Co5Pd2Ni (R3m) by PBEsol+DMFT → γ 145.04 mJ/(mol K²)
Co2FeVTa2 (C2/m, monoclinic) by PBEsol+DMFT → γ 19.512 mJ/(mol K²)